PBEsol+SOC predicts that BiCo$_3$CuIn (space group P3m1) (remark: another spin order may be lower) has a total magnetic moment of 1.28 μB per formula unit.